Simulation summary

r²SCAN run on cubic TiCuAuAl (F-43m) finished: computed electronic band gap Eg with SOC included = 0.00 eV
r²SCAN run on tetragonal CrAg (P4/mmm) finished: largest site-resolved magnetic moment = 3.71 Bohr magnetons, net magnetization = 0.00 T, abs((N_↑ − N_↓)/(N_↑ + N_↓)) at EF = 0.00 %, magnetic energy difference ΔE = E_other − EFM (lowest-energy other order) = -451 meV per magnetic atom
BEEF-vdW run on CuAgMnSiS4 (I-4) finished: computed energy gap = 0.96 eV
PBEsol+DMFT run on tetragonal Ti2Pt2InSb (I-42d), -1.2% biaxial strain in the (001) plane finished: largest paramagnetic-state d-shell local moment at long times = 0.061 Bohr magnetons, largest unscreened (instantaneous) d-shell local moment = 1.599 Bohr magnetons
r²SCAN run on tetragonal BaIr2Si2 (I4/mmm) finished: unscreened Drude ħω_p = 3.37 eV, smallest eigenvalue of the unscreened plasma frequency tensor = 2.89 eV, lowest plasmon energy ħω_pl = 8.92 eV, solar absorptance of an opaque sample = 53 %, daylight transmission at 10 nm thickness = 39 %, hyperbolic spectral bandwidth Δ(ħω) = 0.00 eV
r²SCAN+U run on inverse trirutile Cr2WO6 (P4_2/mnm) finished: energy offset ΔE to the next same-spin valence band = 0.00 eV
r²SCAN+rVV10 run on orthorhombic Cs2Li2NbTe4 (C222) finished: Nb local moment = 0.70 Bohr magnetons
HSE06 run on alpha-zinc orthovanadate, rhenium atom occupying a vanadium lattice site (Re_V), 1 in 4 (remark: doubtful: it includes the strain energy of another functional's geometry) finished: energy of substitution = 4.98 eV
r²SCAN+rVV10 with HSE06 band edges run on TmOI (P4/nmm), Mg on Tm's site (remark: further charges may be stable) finished: unpaired electron count excluding 4f shells at charge 0 = 1, unpaired electron count excluding 4f shells at charge -1 = 0.00
r²SCAN run on Cu9Ag (Pmmm) finished: shear modulus G = 49 GPa, E = 134 GPa
r²SCAN+rVV10 run on orthorhombic CrSbSe3 (chromium antimony triselenide) (Pnma), (101) face, Sb-terminated, with a half-occupied layer of Se and Se beneath finished: change in distance of the outermost Sb atoms from the slab midplane on relaxation = -0.25 Å
RPA on RPBE's orbitals, for r²SCAN's lowest face run on tetragonal YNiGa3Ge (I4mm) finished: RPA surface energy = 1.26 J/m²